{"formula": "rock-salt LaAs", "sg": "Fm-3m", "case": "(110) surface, ending in LaAs over LaAs", "xc": "r2SCAN+rVV10", "work function Φ [eV]": 3.41}